Computed values

With r²SCAN, we obtain for Na5RhO4 (C2/m) a unit cell volume (Z = 2) of 284.0 Å³ and a volume per atom of 14.20 Å³.

With r2SCAN+U, we obtain for Ba3ZnU2O9 (P-3m1) a unit-cell volume of 235.7 Å³ and a number of formula units Z of 1.